First-principles data

compound; space group; system; method; remark; result
MgPt2Ge; P63/mmc; -; r²SCAN+rVV10; -; "ρ 12.30 g/cm3; formation energy with respect to competing phases 71 meV/atom; atomisation energy per atom 5.16 eV per atom; total density of states (TDOS) at EF 0.37 per eV per atom"
BaAgB3O6; C2221; -; PBEsol; -; "ρ 4.40 g/cm3; formation energy with respect to competing phases 107 meV/atom"
SrFeAsO; #11; -; r2SCAN; -; "ρ 5.42 g/cm3; formation energy with respect to competing phases 66 meV/atom; atomisation energy per atom 4.53 eV per atom; total density of states (TDOS) at EF 0.16 per eV per atom"
Cd₄IrAuIn₂; #187; -; r2SCAN; -; "ρ 10.69 g/cm3; nearest-neighbor distance averaged over all atoms 2.769 angstrom; cell length a 4.656 angstrom; mean bond length between the Cd site and its 11 nearest neighbours 3.055 angstrom"
amorphous SiScTiTaOxNy (Si:Sc:Ti:Ta = 72:15:7:6, O:N = 63:37); -; -; a learned potential; -; "mass density 3.223 g/cm3; atomic number density 77.508 atoms/nm³; mean cation coordination number 4.352"
Zr₄Zn₂O; #12; -; r2SCAN; -; "ρ 6.92 g/cm3; formation energy with respect to competing phases 26 meV/atom; atomisation energy per atom 5.10 eV per atom; total density of states (TDOS) at EF 0.87 per eV per atom"
amorphous Ga₀.₇₈Al₀.₁₅In₀.₀₇O₁.₅; -; -; r²SCAN+rVV10; a learned potential made the glass; "mass density 5.063 g/cm3; E 119.370 GPa; mean cation coordination number 4.625; average bond length 1.899 angstrom; energy of formation ΔEf -2.164 eV per atom"
amorphous Co37Fe30B28C5; -; -; r2SCAN; a learned potential made the glass; mass density 7.54 g/cm3
amorphous Ta₀.₅₇Mg₀.₃₃Al₀.₁O₁.₉₀₅; -; -; r²SCAN+rVV10; a learned potential made the glass; "mass density 6.473 g/cm3; E 102.176 GPa; mean cation coordination number 5.379; average bond length 1.978 angstrom; energy of formation ΔEf -3.053 eV per atom"
ScRh₅; #65; -; r²SCAN+rVV10; -; "ρ 10.80 g/cm3; formation energy with respect to competing phases 60 meV/atom; atomisation energy per atom 5.95 eV per atom; total density of states (TDOS) at EF 1.09 per eV per atom"
amorphous Sb₂₅Si₂₀Te₅₅; -; -; a learned potential; -; "mass density 5.031 g/cm3; atomic number density 28.521 atoms/nm³; mean number of nearest neighbours per atom 2.847"
Mn₅Ir₃; #65; -; r2SCAN; -; "ρ 12.80 g/cm3; formation energy with respect to competing phases 5 meV/atom; atomisation energy per atom 5.10 eV per atom; total density of states (TDOS) at EF 0.43 per eV per atom"
La₂NiZn₃Ge₄; #115; -; r2SCAN; -; ρ 7.19 g/cm3
amorphous Si₀.₇₁Sc₀.₁₆Mg₀.₁₃O₁.₇₉; -; -; a learned potential; -; "mass density 2.481 g/cm3; atomic number density 70.734 atoms/nm³; mean cation coordination number 4.307"
Pd₆AuAl; #123; -; r2SCAN; -; "ρ 11.91 g/cm3; formation energy with respect to competing phases 13 meV/atom; atomisation energy per atom 4.31 eV per atom; total density of states (TDOS) at EF 0.82 per eV per atom"
Sn0.75Ir0.25O2; P42/mnm; random alloy; r2SCAN; -; ρ 7.97 g/cm3
CrPt11Ge24; P2/m; -; r2SCAN; -; "ρ 10.31 g/cm3; formation energy with respect to competing phases 35 meV/atom; atomisation energy per atom 4.70 eV per atom; total density of states (TDOS) at EF 0.37 per eV per atom"
Zn₂Ge; #225; -; r2SCAN; -; "ρ 6.375 g/cm3; nearest-neighbor distance averaged over all atoms 2.582 angstrom; cell length a 5.962 angstrom; mean bond length between the Ge site and its 8 nearest neighbours 2.582 angstrom"
SrCuTe₂Se₄; #121; -; r²SCAN+rVV10; -; ρ 5.76 g/cm3
TiMoAl6; P4/mmm; -; PBEsol; -; "ρ 4.21 g/cm3; formation energy with respect to competing phases 4 meV/atom; total density of states (TDOS) at EF 0.35 per eV per atom"
LaMnFeCrN4; P32; -; r2SCAN; -; "ρ 5.78 g/cm3; formation energy with respect to competing phases 130 meV/atom; atomisation energy per atom 5.05 eV per atom; total density of states (TDOS) at EF 0.29 per eV per atom"
LaCu₇O₁₂; #204; -; r²SCAN+U; -; "ρ 6.59 g/cm3; formation energy with respect to competing phases 97 meV/atom; total density of states (TDOS) at EF 0.15 per eV per atom"
VMoWSi₃C₆; #156; 1:1 superlattice; r2SCAN; -; "ρ 5.931 g/cm3; nearest-neighbor distance averaged over all atoms 1.917 angstrom; cell length a 3.103 angstrom; lattice parameter c 16.35 angstrom; mean Mo–neighbor distance (4 nearest neighbors) 2.042 angstrom; mean W–neighbor distance (4 nearest neighbors) 2.052 angstrom"
NbPdS3; P21/m; -; r²SCAN+rVV10; -; "ρ 5.36 g/cm3; formation energy with respect to competing phases 173 meV/atom; atomisation energy per atom 4.85 eV per atom; total density of states (TDOS) at EF 0.62 per eV per atom"